Calculated properties

Within r2SCAN+U+rVV10, triclinic NiCo$_5$O$_{12}$ (P$\bar{1}$) is found to have a Cv (T = 50 K) of 22 J/(mol K), a Cv (T = 100 K) of 72 J/(mol K), a Cv (T = 200 K) of 203 J/(mol K), a Cv (T = 298 K) of 297 J/(mol K), a Cv (T = 600 K) of 401 J/(mol K) and a Cv (T = 1000 K) of 430 J/(mol K). orthorhombic Pd$_5$Al$_3$ (Cmmm) was studied in PET-OMAD-S (machine-learned potential), where its frequency of the lowest Γ-point optical mode (negative values denote imaginary frequencies) equals 57.61 1/cm, its average linear thermal expansion coefficient at room temperature equals 12.15 10⁻⁶/K, its average Grüneisen parameter at room temperature equals 2.236, its constant-pressure heat capacity at room temperature equals 190.16 J/(mol K) and its entropy at 298.15 K equals 254.72 J/(mol K). tetragonal In$_2$SbBi (P$\bar{4}$m2) was studied in DFT-PBEsol, where its frequency of the lowest Γ-point optical mode (negative values denote imaginary frequencies) equals 26.69 1/cm, its average linear thermal expansion coefficient at room temperature equals 4.424 10⁻⁶/K, its average Grüneisen parameter at room temperature equals 0.465, its constant-pressure heat capacity at room temperature equals 97.44 J/(mol K) and its entropy at 298.15 K equals 191.24 J/(mol K). Within DFT-r2SCAN, Ag3Pd3Se8 (R-3m) is found to have an energy above the ground-state hull of 75 meV per atom, an E$_{coh}$ of 3.12 eV atom⁻¹, an electronic density of states at the Fermi level N(E$_F$) of 0.64 per eV per atom, a Sommerfeld parameter γ from the bare DOS at E$_F$ of 21.0 mJ/(mol K²) and a ρ of 6.68 g/cm^3.